Simulation summary

[DFT-r2SCAN] RhPdPt4 (Fddd): Rh atomic magnetic moment μ(Rh) = 0.94 Bohr magnetons, Pd atomic magnetic moment μ(Pd) = 0.32 Bohr magnetons
[r2SCAN+rVV10] (C3H6O)(Br2) (C2/c): electron DOS mass m_de = 9.2 m0, effective density of states in the conduction band at room temperature = 6.9e+20 cm^-3, spacing of the two lowest CBs = 0.35 eV, m_h* = 2.2 m0, m_h* (DOS) = 5.3 m0, hole effective density of states (Nv) at room temperature = 3e+20 cm^-3
[DFT-r2SCAN] WCoB (Pnma): shear elastic modulus = 215 GPa, Young's modulus E = 536 GPa
[DD-r2SCANH with spin-orbit coupling] MgCd4O5 (C2/m): calculated bandgap = 2.1 eV
[r2SCAN+SOC] GeP2Se6 (R3) (remark: The undoped crystal's own electrons and holes change the coefficient by 10 μV/K or more up to 10¹⁸ per cm³ at 600 K and up to 10²⁰ at 900 K, and the second set's often at heavier doping and lower temperature too. Those values, of which some even have their sign reversed, hang on the gap, and on giving electrons and holes the same relaxation time. r2SCAN usually makes a gap too narrow. HSE06 gives these bands a gap of 1.01 eV): n_i(600 K) = 3.2e+17 cm^-3, n_i(900 K) = 5.6e+18 cm^-3
[DFT-r2SCAN] WNi2Rh intermetallic (Pnma): bandgap calculated with spin–orbit coupling (SOC) = 0.00 eV
[DFT-r2SCAN] Cr2Fe2PtNi3 (I4mm) (remark: doubtful: it relaxed to a cell whose proportions differ from the given one's by over 8%): elastic stiffness constant C13 = 154.1 GPa, elastic stiffness constant C33 = 292.8 GPa, elastic stiffness constant C44 = 119.5 GPa, maximum local spin moment = 3.110 Bohr magnetons, Poisson's ratio from the Hill-averaged bulk and shear moduli = 0.288, aggregate compressional wave velocity V_P = 5.469 km/s
[r2SCAN+rVV10] hexagonal ZnS(0001)A [4H polytype] grown on ThSe2(001): work of separation W_sep = 0.89 J m-2, minimum atom–atom distance between film and substrate = 2.42 angstrom, interface dipole barrier = -0.05 eV
[r2SCAN+rVV10 with HSE06 band edges] SnGe7Te8 (R3m), Fe on Ge's site, site 3a at 0 0 0.5: no. of unpaired electrons for defect charge 0 = 4, no. of unpaired electrons for defect charge -1 = 3
[DFT-PBEsol] permingeatite (Cu3SbSe4), Na atom occupying a Cu lattice site (NaCu) (site 2 of 2), sublattice concentration 1/12: D(E) averaged from about 0.4 eV below to about 0.4 eV above E_F = 0.397 states/eV per atom
[r2SCAN shifted to the HSE06 gap] KLi2CuF8 (P-1): n_∞ = 1.82, ε_inf = 3.31, n(589 nm) = 2.01, birefringence in the long-wavelength limit = 0.187, Δn at 589 nm = 0.243, E_onset (direct absorption, α = 1/μm) = 1.81 eV
[DFT-HSE06] cesium rubidium vanadium nitride CsRbV2N4 (F-43m): VRH shear modulus G = 48.40 GPa, E_VRH = 128.0 GPa, Γ-point frequency of the computational cell's topmost phonon branch = 1092 1/cm, Poisson's ratio from the Hill-averaged bulk and shear moduli = 0.323, aggregate compressional wave velocity V_P = 6.437 km/s, shear sound speed (polycrystalline) = 3.293 km/s
[r2SCAN+rVV10] YInSeS (R3m) (remark: without LO-TO splitting): highest phonon wavenumber at q = 0 (without LO–TO splitting) = 245 1/cm
[DFT-r2SCAN] Ag3RhF7 (Cm): d(log moment)/d(log volume) = -0.07, bulk modulus under hydrostatic loading = 41.5 GPa
[DFT-r2SCAN] Mo46B34Al20 metallic glass (remark: a learned potential made the glass; this method failed its lab check): κ_total(100 K) = 1.60 W m-1 K-1, κ_total(150 K) = 2.28 W m-1 K-1, κ_total(200 K) = 2.91 W m-1 K-1, κ_total(250 K) = 3.53 W m-1 K-1, κ_total(400 K) = 5.39 W m-1 K-1, κ_total(500 K) = 6.67 W m-1 K-1
[DFT-HSE06] a-Si36.36O45.45N18.18, Nb atom occupying a Si site (NbSi) (remark: this method missed its lab check in oxides; a learned potential made the glass; HSE06 spreads holes too much in silica): standard deviation over sites of the vertical charge transition level above the VBM, charge +1 to 0 = 0.45 eV, standard deviation over sites of the vertical charge transition level above the VBM, charge 0 to +1 = 0.45 eV, standard deviation over sites of the vertical charge transition level above the VBM, charge 0 to -1 = 0.45 eV, standard deviation over sites of the vertical charge transition level above the VBM, charge -1 to 0 = 1.16 eV
[DFT-r2SCAN] vanadium silver antimonide VAgSb (P4/nmm): occupation n_3d per V atom = 4.0, occupied V 3d band centre relative to E_F = -1.61 eV, occupation n_4d per Ag atom = 9.9, occupied Ag 4d band centre relative to E_F = -4.34 eV, occupation n_5s per Sb atom = 1.7, occupied Sb 5s band centre relative to E_F = -9.61 eV
[r2SCAN+U] Na4Mn2O5 (Fddd), at 600 K: a-axis lattice thermal conductivity = 7.4 W m-1 K-1, lattice thermal conductivity κ_l in the b direction = 2.5 W m-1 K-1, κ_lat (c axis) = 3.7 W m-1 K-1
[HSEsol+SOC] Sc3Zn2Ga (P-3m1): incompressibility = 87 GPa
[r2SCAN+U] ZnNi3O5 (Pbcm) (remark: the magnetic order is undecided): magnetization M = 0.4 Bohr magnetons per atom
[DFT-HSE06] magnesium mercury sulfide MgHgS2 (P-4m2): lattice thermal conductivity (LTC) along the highest-LTC direction, HSE06-BTE, 300 K = 4.15 W m-1 K-1, fraction of bulk lattice thermal conductivity retained at a grain size of 50 nm at room temperature (HSE06) = 63 %
[r2SCAN+rVV10] zirconium telluride ZrTe2 (C2/m): Zr 4d PDOS at E_F (states/eV/Zr atom) = 0.16, Te 5s PDOS at E_F (states/eV/Te atom) = 0.001, Te 5p PDOS at E_F (states/eV/Te atom) = 0.031
[DFT-r2SCAN] Ta9Fe21Al10 (P4/mmm): volume per atom = 13 A^3/atom
[DFT-r2SCAN] Ca70La30 metallic glass (remark: a learned potential made the glass; some cells are partly ordered; this method failed its lab check): total thermal conductivity κ at room temperature = 4.73 W m-1 K-1, κ_e at room temperature = 4.46 W m-1 K-1, phonon contribution to the thermal conductivity at room temperature = 0.27 W m-1 K-1